Task: estimate the SevenNet-l3i5 (machine-learned potential) result for TaNb5Al7 (#160).
Answer: volume 16.6 Å³ per atom

Q: What does r2SCANh give for ordered Ga0.75Al1.25O3 (#2)?
A: The net moment is 0.00 μB per atom.

Q: What does DFT (r2SCAN) give for Er3Tl4 (#148)?
A: The resistivity at 300 K is 105.4 μΩ cm.

Q: What does DFT (r2SCAN) give for Sc4CoNi2Pt (R-3m)?
A: The shear modulus is 58.0 GPa, the Young's modulus is 149 GPa, the Poisson ratio is 0.29, the density is 7.05 g/cm³, the hydrostatic bulk modulus is 117 GPa and the universal anisotropy index is 0.02.

Q: What does DFT (r2SCAN) give for ordered Cd0.2Zn0.8O (#119) (remark: signs depend on the cell's orientation)?
A: The ions' part of the Pockels coefficient (r13) is 0.89 pm/V and the ions' part of the Pockels coefficient (r51) is 1.57 pm/V.

Q: What does DFT (r2SCAN) give for Zr2Co2In (P4/mbm)?
A: The mean Bader basin volume (Zr) is 14.7 Å³, the mean Bader basin volume (Co) is 17.4 Å³ and the mean Bader basin volume (In) is 23.0 Å³.

Q: What does DFT (r2SCAN) give for MgPt2In3 (#26)?
A: The resistivity times mean free path along worst axis is 36.1 ×10⁻¹⁶ Ω m².

Q: What does r2SCAN+rVV10 give for Na3In3USe8 (R-3m)?
A: The energy above hull is 41 meV/atom, the cohesive energy is 3.67 eV/atom and the density is 5.57 g/cm³.